Computed values

AlBiS₅Sr₂ (Cmc2₁, #36) (600 K) was studied in DFT-r2SCAN, where its median mean free path of heat-carrying phonons equals 6.5 nm, its median v_g of heat-carrying phonons equals 1.9 km s⁻¹ and its median phonon lifetime (heat-carrying modes) equals 3.5 ps.
NaInGe2O6 (C2/c) (at 600 K) was studied in DFT-r2SCAN, where its median mean free path of heat-carrying phonons equals 9.5 nm, its median v_g of heat-carrying phonons equals 2.8 km s⁻¹ and its median phonon lifetime (heat-carrying modes) equals 3.1 ps.
O₉Te₄ (R3̄, #148) (300 K) was studied in r2SCAN+rVV10, where its median mean free path of heat-carrying phonons equals 40 nm, its median v_g of heat-carrying phonons equals 2.2 km s⁻¹ and its median phonon lifetime (heat-carrying modes) equals 14 ps.
Within r2SCAN+rVV10, BeGeSb₂ (I4̄2d, #122) (600 K) is found to have a median mean free path of heat-carrying phonons of 200 nm, a median v_g of heat-carrying phonons of 2.3 km s⁻¹ and a median phonon lifetime (heat-carrying modes) of 76 ps.
Within r2SCAN+U, GeInO₆W (P4₂nm, #102) (300 K) is found to have a median mean free path of heat-carrying phonons of 64 nm, a median v_g of heat-carrying phonons of 3.4 km s⁻¹ and a median phonon lifetime (heat-carrying modes) of 16 ps.
Within r2SCAN+U, GaO₈V₃Zn₂ (R3̄, #148) (600 K) is found to have a median mean free path of heat-carrying phonons of 72 nm, a median v_g of heat-carrying phonons of 3.7 km s⁻¹ and a median phonon lifetime (heat-carrying modes) of 16 ps.
FeB-type manganese monoboride (600 K) was studied in DFT-r2SCAN, where its median mean free path of heat-carrying phonons equals 56 nm, its median v_g of heat-carrying phonons equals 4.7 km s⁻¹ and its median phonon lifetime (heat-carrying modes) equals 11 ps.
Within r2SCAN+rVV10, BiIIn₂Se₄ (Pnma, #62) (300 K) is found to have a median mean free path of heat-carrying phonons of 11 nm, a median v_g of heat-carrying phonons of 1.2 km s⁻¹ and a median phonon lifetime (heat-carrying modes) of 9.8 ps.
Within r2SCAN+U, triclinic NaO₆Si₂Ti (300 K) is found to have a median mean free path of heat-carrying phonons of 21 nm, a median v_g of heat-carrying phonons of 3.8 km s⁻¹ and a median phonon lifetime (heat-carrying modes) of 5.2 ps.
Within DFT-r2SCAN, BaP₃Pt₂ (P2₁/c, #14) (300 K) is found to have a median mean free path of heat-carrying phonons of 17 nm, a median v_g of heat-carrying phonons of 1.8 km s⁻¹ and a median phonon lifetime (heat-carrying modes) of 10 ps.
Sb2O5 (C2/c) (at 300 K) was studied in DFT-r2SCAN, where its median mean free path of heat-carrying phonons equals 76 nm, its median v_g of heat-carrying phonons equals 3.3 km s⁻¹ and its median phonon lifetime (heat-carrying modes) equals 20 ps.
Within r2SCAN+U, Ba₂MnNbO₆ (C2/c, #15) (600 K) is found to have a median mean free path of heat-carrying phonons of 25 nm, a median v_g of heat-carrying phonons of 3.2 km s⁻¹ and a median phonon lifetime (heat-carrying modes) of 6.9 ps.
Ba6Te5Se (C2/m) (at 600 K) was studied in r2SCAN+rVV10, where its median mean free path of heat-carrying phonons equals 15 nm, its median v_g of heat-carrying phonons equals 1.6 km s⁻¹ and its median phonon lifetime (heat-carrying modes) equals 8.3 ps.
Within r2SCAN+U, Li2NiO2 (Immm) (at 300 K) is found to have a median mean free path of heat-carrying phonons of 49 nm, a median v_g of heat-carrying phonons of 4.6 km s⁻¹ and a median phonon lifetime (heat-carrying modes) of 9.9 ps.
Within r2SCAN+rVV10, AlBiCl₄Se (I4̄, #82) (300 K) is found to have a median mean free path of heat-carrying phonons of 13 nm, a median v_g of heat-carrying phonons of 1.3 km s⁻¹ and a median phonon lifetime (heat-carrying modes) of 7.1 ps.
Within DFT-r2SCAN, AsO₅P (P2₁2₁2₁, #19) (300 K) is found to have a median mean free path of heat-carrying phonons of 47 nm, a median v_g of heat-carrying phonons of 4.1 km s⁻¹ and a median phonon lifetime (heat-carrying modes) of 10 ps.